PBEsol gives Zn3CdS4 (#215) a volume of the conventional unit cell (8 atoms) of 163.9 Å³. r2SCAN gives fcc Ir (Fm-3m) a volume of the conventional unit cell (4 atoms) of 57.15 Å³.